With PBEsol+DMFT at 600 K with no U on the anions, we obtain for FeSbO$_2$F$_2$ [C2/c] (double counting: following, bands: pbesol, kelvin: 600) a relative DMFT spectral weight of the magnetic ions at the poorer gap edge (taken as 0 for no gap or a gap set by a wide band) of 23 %.
With r2SCAN+DMFT at 600 K with a fixed double counting, we obtain for Mn$_2$RuAl [F$\bar{4}$3m] a relative DMFT spectral weight of the magnetic ions at the poorer gap edge (taken as 0 for no gap or a gap set by a wide band) of 0.00 %.
Calculations on Mn2GaGe [I4mm] with PBEsol+DMFT at 600 K with a fixed double counting yield a relative DMFT spectral weight of the magnetic ions at the poorer gap edge (taken as 0 for no gap or a gap set by a wide band) of 0.00 % and an average long-lived magnetic moment of the Mn atoms from DMFT of 2.82 Bohr magnetons.
Calculations on 1T-VS$_2$ (j: 0.77, double counting: fixed, kelvin: 600) with PBEsol+DMFT at 600 K with J = 0.77 eV and a fixed double counting yield a relative DMFT spectral weight of the magnetic ions at the poorer gap edge (taken as 0 for no gap or a gap set by a wide band) of 0.00 %.
Calculations on TaMo$_2$O$_6$ [P4$_2$nm] with r2SCAN+DMFT at 600 K yield a relative DMFT spectral weight of the magnetic ions at the poorer gap edge (taken as 0 for no gap or a gap set by a wide band) of 62 %.
With PBEsol+DMFT at 600 K with a fixed double counting, we obtain for MnCoGa [I4mm] a relative DMFT spectral weight of the magnetic ions at the poorer gap edge (taken as 0 for no gap or a gap set by a wide band) of 0.00 % and an average long-lived magnetic moment of the Mn atoms from DMFT of 3.27 Bohr magnetons.
Calculations on Mn$_8$Al [Fmmm] (double counting: fixed, bands: r2scan, kelvin: 600) with r2SCAN+DMFT at 600 K with a fixed double counting yield a relative DMFT spectral weight of the magnetic ions at the poorer gap edge (taken as 0 for no gap or a gap set by a wide band) of 0.00 % and an average long-lived magnetic moment of the Mn atoms from DMFT of 2.93 Bohr magnetons.
Calculations on NaBeNi$_4$Al$_6$O$_{18}$ [P2$_1$/m] (double counting: following, kelvin: 600) with r2SCAN+DMFT at 600 K yield a relative DMFT spectral weight of the magnetic ions at the poorer gap edge (taken as 0 for no gap or a gap set by a wide band) of 0.00 %.
With r2SCAN+DMFT at 600 K with J = 0.38 eV and a fixed double counting, we obtain for Mn$_2$Co$_3$Al [Cmmm] (j: 0.38, double counting: fixed, bands: r2scan, kelvin: 600) a relative DMFT spectral weight of the magnetic ions at the poorer gap edge (taken as 0 for no gap or a gap set by a wide band) of 0.00 %.
With PBEsol+DMFT at 600 K, we obtain for MnSi$_2$B$_2$O$_8$ [P$\bar{3}$] (double counting: following, bands: pbesol, kelvin: 600) a relative DMFT spectral weight of the magnetic ions at the poorer gap edge (taken as 0 for no gap or a gap set by a wide band) of 68 %.
Calculations on Ta$_2$VFe$_2$CoSb$_3$ [P3m1] (double counting: fixed, bands: r2scan, kelvin: 600) with r2SCAN+DMFT at 600 K with a fixed double counting yield a relative DMFT spectral weight of the magnetic ions at the poorer gap edge (taken as 0 for no gap or a gap set by a wide band) of 0.00 %.
Calculations on Ti$_4$GaN$_2$ [Cmcm] (double counting: fixed, bands: r2scan, kelvin: 600) with r2SCAN+DMFT at 600 K with a fixed double counting yield a relative DMFT spectral weight of the magnetic ions at the poorer gap edge (taken as 0 for no gap or a gap set by a wide band) of 0.00 %.
With r2SCAN+DMFT at 600 K with a fixed double counting, we obtain for MgTi2O4 [P41212] (double counting: fixed, bands: r2scan, kelvin: 600) a relative DMFT spectral weight of the magnetic ions at the poorer gap edge (taken as 0 for no gap or a gap set by a wide band) of 0.00 %.
Calculations on Co2Rh3 [P-3m1] (double counting: fixed, bands: r2scan, kelvin: 300) with r2SCAN+DMFT at 300 K with a fixed double counting yield a relative DMFT spectral weight of the magnetic ions at the poorer gap edge (taken as 0 for no gap or a gap set by a wide band) of 0.00 %.
With r2SCAN+DMFT at 600 K with a fixed double counting, we obtain for HfCr9 [P4/mmm] (double counting: fixed, bands: r2scan, kelvin: 600) a relative DMFT spectral weight of the magnetic ions at the poorer gap edge (taken as 0 for no gap or a gap set by a wide band) of 0.00 % and an average long-lived magnetic moment of the Cr atoms from DMFT of 0.14 Bohr magnetons.
With PBEsol+DMFT at 600 K with no U on the anions and a fixed double counting, we obtain for NbCr$_4$C$_2$N [R$\bar{3}$m] (double counting: fixed, bands: pbesol, kelvin: 600) a relative DMFT spectral weight of the magnetic ions at the poorer gap edge (taken as 0 for no gap or a gap set by a wide band) of 0.00 %.
Calculations on HgTi$_2$Te$_4$ [Fd$\bar{3}$m] (double counting: fixed, bands: pbesol, kelvin: 600) with PBEsol+DMFT at 600 K with a fixed double counting yield a relative DMFT spectral weight of the magnetic ions at the poorer gap edge (taken as 0 for no gap or a gap set by a wide band) of 0.00 %.
With PBEsol+DMFT at 600 K, we obtain for KSrRhNbO6 [Fddd] (double counting: following, bands: pbesol, kelvin: 600) a relative DMFT spectral weight of the magnetic ions at the poorer gap edge (taken as 0 for no gap or a gap set by a wide band) of 0.00 %.
With PBEsol+DMFT at 600 K with a fixed double counting, we obtain for Co$_2$TiIn [P4/mmm] a relative DMFT spectral weight of the magnetic ions at the poorer gap edge (taken as 0 for no gap or a gap set by a wide band) of 0.00 %.
Calculations on Mg$_4$Hf$_3$VN$_8$ [R$\bar{3}$m] (j: 0.1, double counting: fixed, bands: r2scan, kelvin: 600) with r2SCAN+DMFT at 600 K with J = 0.1 eV and a fixed double counting yield a relative DMFT spectral weight of the magnetic ions at the poorer gap edge (taken as 0 for no gap or a gap set by a wide band) of 0.00 %.